Computed values

DFT-r2SCAN gives Pt2NiAl [P4/mmm] a total magnetic moment of 0.85 μB per formula unit. DFT-r2SCAN gives Na2Mg5HfTa4Ru4 [P4mm] a total spin moment per formula unit of 0.00 μB. DFT-r2SCAN predicts that NaIrIn2 [Cmcm] has a magnetic moment of 0.00 μB per formula unit. DFT-PBE gives Ta4Os3Cu [Im-3m] a net moment per formula unit of 0.00 μB.